Calculated properties

* Ba2MgGa3Al4 (P-4m2): r2SCAN average net Bader charge per Ba atom 1.15 e, average net Bader charge per Mg atom 1.38 e, average net Bader charge per Ga atom -1.41 e, average net Bader charge per Al atom 0.14 e
* La₆Mg₅Sb (Cmmm): r2SCAN average net Bader charge per La atom 0.79 e, average net Bader charge per Mg atom -0.57 e, average net Bader charge per Sb atom -1.89 e
* Ba₃AgSb₂O₉ (P-3m1): r2SCAN average net Bader charge per Ag atom 1.08 e, average net Bader charge per Ba atom 1.60 e, average net Bader charge per Sb atom 2.98 e, average net Bader charge per O atom -1.32 e
* (H3O)AsF6 (P-1): r2SCAN+rVV10 average net Bader charge per H atom 0.70 e, average net Bader charge per As atom 3.27 e, average net Bader charge per O atom -1.21 e, average net Bader charge per F atom -0.69 e
* Ga₃Al₅ (Fmmm): r2SCAN average net Bader charge per Ga atom -0.65 e, average net Bader charge per Al atom 0.39 e
* TiIrZnGa (F-43m): r2SCAN average net Bader charge per Ti atom 1.40 e, average net Bader charge per Ir atom -1.83 e, average net Bader charge per Zn atom 0.13 e, average net Bader charge per Ga atom 0.29 e
* BaAu₂Sb₂ (P4/nmm): r2SCAN+rVV10 average net Bader charge per Ba atom 1.34 e, average net Bader charge per Au atom -0.73 e, average net Bader charge per Sb atom 0.06 e
* Ba₄Zn₅Al (I4mm): r2SCAN average net Bader charge per Ba atom 0.97 e, average net Bader charge per Zn atom -0.78 e, average net Bader charge per Al atom 0.06 e
* Cs₃Ag₂BiBr₈ (P-3m1): r2SCAN+rVV10 average net Bader charge per Cs atom 0.87 e, average net Bader charge per Ag atom 0.49 e, average net Bader charge per Bi atom 1.46 e, average net Bader charge per Br atom -0.63 e
* TlCdGaF6 (Imma): r2SCAN average net Bader charge per Tl atom 0.92 e, average net Bader charge per Cd atom 1.52 e, average net Bader charge per Ga atom 2.20 e, average net Bader charge per F atom -0.77 e
* K₂Be(C₂O₄)₂ (potassium beryllium oxalate) (Pnma): r2SCAN average net Bader charge per K atom 0.90 e, average net Bader charge per Be atom 1.75 e, average net Bader charge per C atom 1.75 e, average net Bader charge per O atom -1.32 e
* PaO(PO₄) (C2/c): r2SCAN average net Bader charge per Pa atom 3.13 e, average net Bader charge per P atom 3.90 e, average net Bader charge per O atom -1.41 e
* CdFePa2O8 (I-4): r2SCAN average net Bader charge per Cd atom 1.38 e, average net Bader charge per Fe atom 1.87 e, average net Bader charge per Pa atom 3.03 e, average net Bader charge per O atom -1.16 e
* Y₃Zn₂ (P4/mmm): r2SCAN average net Bader charge per Y atom 1.09 e, average net Bader charge per Zn atom -1.55 e
* SrTeS₂ (C2/c): r2SCAN+rVV10 average net Bader charge per Sr atom 1.55 e, average net Bader charge per Te atom 0.47 e, average net Bader charge per S atom -1.01 e
* LaScMgIn (F-43m): r2SCAN average net Bader charge per La atom 0.91 e, average net Bader charge per Sc atom 1.20 e, average net Bader charge per Mg atom 0.00 e, average net Bader charge per In atom -2.11 e